According to HSE06, NiTiF6 [R-3] (remark: relaxed again to a volume 11% larger than its try's) has a HSE06 maximum zone-center phonon frequency without the non-analytical term correction of 683 1/cm, a dS/dΩ of the strongest Raman line with ω > 50 cm⁻¹ (HSE06) of 81.1 10⁻⁹ per cm and steradian, a HSE06 Raman efficiency summed over all non-longitudinal modes above 50 cm⁻¹ of 116.2 10⁻⁹ per cm and steradian, an area of the most intense Raman band as a percentage of the total spectral area (HSE06) of 70 % and a HSE06 Raman shift of the most intense line of 683 1/cm.